First-principles data

We ran PET-MAD, harmonic, on a structure that the potential relaxed and DFT didn't on Cu₃Sb₄Ti₃ (P-3m1) and found that its ratio of the lowest phonon gap's upper edge to its lower (1 if there is no gap) by a learned potential is 1, its zero-point energy by a learned potential is 28.6 meV per atom and its vibrational entropy at 298 K by a learned potential is 353 J/(mol K).
When Se₅Sr₃Zr (C2/m) is calculated with PET-MAD, harmonic, on a structure that the potential relaxed and DFT didn't, the ratio of the lowest phonon gap's upper edge to its lower (1 if there is no gap) by a learned potential is 1, the zero-point energy by a learned potential is 23.2 meV per atom and the vibrational entropy at 298 K by a learned potential is 360.0 J/(mol K).
We ran PET-MAD, harmonic, on a structure that the potential relaxed and DFT didn't on BiInNb₃ (P4/nmm) and found that its ratio of the lowest phonon gap's upper edge to its lower (1 if there is no gap) by a learned potential is 1, its zero-point energy by a learned potential is 24.3 meV per atom and its vibrational entropy at 298 K by a learned potential is 196.0 J/(mol K).
We ran PET-OMat, harmonic, on a structure that the potential relaxed and DFT didn't on CoFeNb₂ (P2/c) and found that its ratio of the lowest phonon gap's upper edge to its lower (1 if there is no gap) by a learned potential is 1, its zero-point energy by a learned potential is 32.4 meV per atom and its vibrational entropy at 298 K by a learned potential is 127.6 J/(mol K).
We ran PET-MAD, harmonic, on a structure that the potential relaxed and DFT didn't on BaCaSb₄Sn₂ (P2₁/m) and found that its ratio of the lowest phonon gap's upper edge to its lower (1 if there is no gap) by a learned potential is 1, its zero-point energy by a learned potential is 18.8 meV per atom and its vibrational entropy at 298 K by a learned potential is 370.4 J/(mol K).
We ran a learned potential, harmonic, on a structure that the potential relaxed and DFT didn't on SrMg2Zn3 (Cmmm) and found that its ratio of the lowest phonon gap's upper edge to its lower (1 if there is no gap) by a learned potential is 1, its zero-point energy by a learned potential is 24.9 meV per atom and its vibrational entropy at 298 K by a learned potential is 233.4 J/(mol K).
We ran PET-MAD, harmonic, on a structure that the potential relaxed and DFT didn't on Hf2Te5 (P21/m) and found that its ratio of the lowest phonon gap's upper edge to its lower (1 if there is no gap) by a learned potential is 1.19, its zero-point energy by a learned potential is 18.9 meV per atom and its vibrational entropy at 298 K by a learned potential is 322.0 J/(mol K).
We ran PET-MAD, harmonic, on a structure that the potential relaxed and DFT didn't on MgSe₅Si₂ (Pmma) and found that its ratio of the lowest phonon gap's upper edge to its lower (1 if there is no gap) by a learned potential is 1.12, its zero-point energy by a learned potential is 37.9 meV per atom and its vibrational entropy at 298 K by a learned potential is 260.8 J/(mol K).
We ran a learned potential, harmonic, on a structure that the potential relaxed and DFT didn't on SrSb2Se4 (R-3m) and found that its ratio of the lowest phonon gap's upper edge to its lower (1 if there is no gap) by a learned potential is 1, its zero-point energy by a learned potential is 20.9 meV per atom and its vibrational entropy at 298 K by a learned potential is 301.0 J/(mol K).
When AlMg₆Na₃O₂₄P₆ (R-3c) (element: Mg) is calculated with a learned potential, harmonic, on a structure that the potential relaxed and DFT didn't, the ratio of the lowest phonon gap's upper edge to its lower (1 if there is no gap) by a learned potential is 1.38, the zero-point energy by a learned potential is 92.1 meV per atom, the vibrational entropy at 298 K by a learned potential is 572 J/(mol K), the mean frequency of Mg's vibrations by a learned potential is 291 cm⁻¹ and the root-mean-square displacement of Mg along one axis at 298 K by a learned potential is 0.097 Å.
We ran PET-MAD, harmonic, on a structure that the potential relaxed and DFT didn't on Ge₃Ir₅Sr (P6₃/m) and found that its ratio of the lowest phonon gap's upper edge to its lower (1 if there is no gap) by a learned potential is 1, its zero-point energy by a learned potential is 27.8 meV per atom and its vibrational entropy at 298 K by a learned potential is 325.8 J/(mol K).
We ran PET-OMat, harmonic, on a structure that the potential relaxed and DFT didn't on F₇FeZr (Immm) and found that its ratio of the lowest phonon gap's upper edge to its lower (1 if there is no gap) by a learned potential is 1, its zero-point energy by a learned potential is 53.1 meV per atom and its vibrational entropy at 298 K by a learned potential is 203.4 J/(mol K).
When FeN₆P₃ (Ibam) is calculated with PET-OMat, harmonic, on a structure that the potential relaxed and DFT didn't, the ratio of the lowest phonon gap's upper edge to its lower (1 if there is no gap) by a learned potential is 1.01, the zero-point energy by a learned potential is 106.4 meV per atom and the vibrational entropy at 298 K by a learned potential is 106 J/(mol K).
We ran a learned potential, harmonic, on a structure that the potential relaxed and DFT didn't on In₂SbTe (P4/mmm) and found that its ratio of the lowest phonon gap's upper edge to its lower (1 if there is no gap) by a learned potential is 1, its zero-point energy by a learned potential is 16.3 meV per atom and its vibrational entropy at 298 K by a learned potential is 192.8 J/(mol K).
We ran a learned potential, harmonic, on a structure that the potential relaxed and DFT didn't on In₂La₅ (Ibam) and found that its ratio of the lowest phonon gap's upper edge to its lower (1 if there is no gap) by a learned potential is 1, its zero-point energy by a learned potential is 14.6 meV per atom and its vibrational entropy at 298 K by a learned potential is 360.5 J/(mol K).
We ran a learned potential, harmonic, on a structure that the potential relaxed and DFT didn't on B2 YIn (Pm-3m) and found that its ratio of the lowest phonon gap's upper edge to its lower (1 if there is no gap) by a learned potential is 1, its zero-point energy by a learned potential is 20.7 meV per atom and its vibrational entropy at 298 K by a learned potential is 86.4 J/(mol K).
When SnSr₃Te₄ (Cmmm) is calculated with a learned potential, harmonic, on a structure that the potential relaxed and DFT didn't, the ratio of the lowest phonon gap's upper edge to its lower (1 if there is no gap) by a learned potential is 1, the zero-point energy by a learned potential is 17.3 meV per atom and the vibrational entropy at 298 K by a learned potential is 376.0 J/(mol K).
We ran PET-MAD, harmonic, on a structure that the potential relaxed and DFT didn't on FeGa₂S₅ (Pmn2₁) and found that its ratio of the lowest phonon gap's upper edge to its lower (1 if there is no gap) by a learned potential is 1, its zero-point energy by a learned potential is 47.6 meV per atom and its vibrational entropy at 298 K by a learned potential is 199.2 J/(mol K).
When schafarzikite-type NiO₄Sb₂ is calculated with a learned potential, harmonic, on a structure that the potential relaxed and DFT didn't, the ratio of the lowest phonon gap's upper edge to its lower (1 if there is no gap) by a learned potential is 1.02, the zero-point energy by a learned potential is 61.7 meV per atom and the vibrational entropy at 298 K by a learned potential is 160.3 J/(mol K).
We ran PET-MAD, harmonic, on a structure that the potential relaxed and DFT didn't on HfRu₂Se₆ (Pm) and found that its ratio of the lowest phonon gap's upper edge to its lower (1 if there is no gap) by a learned potential is 1, its zero-point energy by a learned potential is 32.1 meV per atom and its vibrational entropy at 298 K by a learned potential is 291.6 J/(mol K).
We ran PET-MAD, harmonic, on a structure that the potential relaxed and DFT didn't on PdRh₂Si₃ (Pnma) and found that its ratio of the lowest phonon gap's upper edge to its lower (1 if there is no gap) by a learned potential is 1.04, its zero-point energy by a learned potential is 43.1 meV per atom and its vibrational entropy at 298 K by a learned potential is 158.4 J/(mol K).
We ran PET-MAD, harmonic, on a structure that the potential relaxed and DFT didn't on HfNb₂O₅ (P-1) and found that its ratio of the lowest phonon gap's upper edge to its lower (1 if there is no gap) by a learned potential is 1.03, its zero-point energy by a learned potential is 60.9 meV per atom and its vibrational entropy at 298 K by a learned potential is 165.6 J/(mol K).
When O₉W₂Zn₃ (P2₁/m) is calculated with a learned potential, harmonic, on a structure that the potential relaxed and DFT didn't, the ratio of the lowest phonon gap's upper edge to its lower (1 if there is no gap) by a learned potential is 1.18, the zero-point energy by a learned potential is 66.8 meV per atom and the vibrational entropy at 298 K by a learned potential is 336 J/(mol K).
We ran PET-OMat, harmonic, on a structure that the potential relaxed and DFT didn't on LaMoGa (Pmmn) and found that its ratio of the lowest phonon gap's upper edge to its lower (1 if there is no gap) by a learned potential is 1, its zero-point energy by a learned potential is 23.3 meV per atom and its vibrational entropy at 298 K by a learned potential is 122.7 J/(mol K).
When Cu5Si2 (C2/m) is calculated with PET-MAD, harmonic, on a structure that the potential relaxed and DFT didn't, the ratio of the lowest phonon gap's upper edge to its lower (1 if there is no gap) by a learned potential is 1.02, the zero-point energy by a learned potential is 36.0 meV per atom and the vibrational entropy at 298 K by a learned potential is 210.0 J/(mol K).
When Ba₂BiGe₂ (C2/m) is calculated with PET-MAD, harmonic, on a structure that the potential relaxed and DFT didn't, the ratio of the lowest phonon gap's upper edge to its lower (1 if there is no gap) by a learned potential is 1.09, the zero-point energy by a learned potential is 17.9 meV per atom and the vibrational entropy at 298 K by a learned potential is 235.5 J/(mol K).
When Au2TiSi (Pmmn) is calculated with PET-MAD, harmonic, on a structure that the potential relaxed and DFT didn't, the ratio of the lowest phonon gap's upper edge to its lower (1 if there is no gap) by a learned potential is 1.04, the zero-point energy by a learned potential is 34.0 meV per atom and the vibrational entropy at 298 K by a learned potential is 144.4 J/(mol K).
We ran PET-MAD, harmonic, on a structure that the potential relaxed and DFT didn't on Al₃BSr (P4mm) and found that its ratio of the lowest phonon gap's upper edge to its lower (1 if there is no gap) by a learned potential is 1.04, its zero-point energy by a learned potential is 53.5 meV per atom and its vibrational entropy at 298 K by a learned potential is 123.0 J/(mol K).
We ran a learned potential, harmonic, on a structure that the potential relaxed and DFT didn't on B₅Ta₃W₂ (C2/c) and found that its ratio of the lowest phonon gap's upper edge to its lower (1 if there is no gap) by a learned potential is 2.09, its zero-point energy by a learned potential is 68.9 meV per atom and its vibrational entropy at 298 K by a learned potential is 192 J/(mol K).
When As₄HfNi₄ (C2/m) is calculated with PET-MAD, harmonic, on a structure that the potential relaxed and DFT didn't, the ratio of the lowest phonon gap's upper edge to its lower (1 if there is no gap) by a learned potential is 1, the zero-point energy by a learned potential is 31.2 meV per atom and the vibrational entropy at 298 K by a learned potential is 295.2 J/(mol K).
When Ba2La2NiAs4 (P21/c) is calculated with PET-MAD, harmonic, on a structure that the potential relaxed and DFT didn't, the ratio of the lowest phonon gap's upper edge to its lower (1 if there is no gap) by a learned potential is 1.33, the zero-point energy by a learned potential is 21.1 meV per atom and the vibrational entropy at 298 K by a learned potential is 379.8 J/(mol K).
We ran a learned potential, harmonic, on a structure that the potential relaxed and DFT didn't on Fe₃Na₆O₁₆P₄ (P-1) and found that its ratio of the lowest phonon gap's upper edge to its lower (1 if there is no gap) by a learned potential is 1.14, its zero-point energy by a learned potential is 79.3 meV per atom and its vibrational entropy at 298 K by a learned potential is 563 J/(mol K).